Calculated properties

Within r²SCAN+rVV10, Heusler SnCo2Mn is found to have a total magnetic moment per formula unit of 5.20 μB.

V2NaO4 (C2/c) was studied in LDA, where its total magnetic moment per formula unit equals 0.00 μB.

NaPtFeO3 (Fddd) was studied in r²SCAN, where its total magnetic moment per formula unit equals 0.01 μB.

Within PBE, Fe2Mg5Ge5 (Cmcm) (remark: another spin order may be lower) is found to have a total magnetic moment per formula unit of 3.44 μB.